Simulation summary

- TaW₂C₂ (No. 12): HISS cell volume V 116.7 Å³, number of atoms in the cell 10
- Ba₂(BO₃)(NO₃) (No. 59): DFT (r2SCAN) cell volume V (Z = 2) 269.8 Å³
- Eu₃Bi₂ (No. 164): SevenNet-0 (machine-learned potential) cell volume V (5 atoms) 192.1 Å³
- GeN (No. 58): DFT (r2SCAN) cell volume V 117.4 Å³, number of formula units Z 4
- D023 titanium trialuminide: DFT (PBE) cell volume V 253.3 Å³, number of formula units Z 4
- Ba₂ZnGe (No. 38): DFT (r2SCAN) cell volume V (8 atoms) 274.9 Å³
- CaTiPt₂Sn (No. 119): DFT (PBEsol) cell volume V 202.7 Å³, number of atoms in the cell 10
- TiW5Al2 (P-4m2): SCAN cell volume V 121.5 Å³, number of atoms in the cell 8, volume per atom 15.18 Å³
- Mg₂NiSn (No. 216): DFT (PBE) cell volume V (16 atoms) 286.2 Å³, volume per atom 17.89 Å³
- SrCaAuSb (No. 216): r2SCAN+rVV10 cell volume V 447.0 Å³, number of atoms in the cell 16, volume per atom 27.94 Å³
- Ta₃VC₄ (No. 221): DFT (PBEsol) cell volume V (Z = 1) 84.42 Å³, volume per atom 10.55 Å³
- Ta₂CoIrGe₂ (No. 35): MACE-MPA-0 (machine-learned potential) cell volume V (Z = 4) 419.6 Å³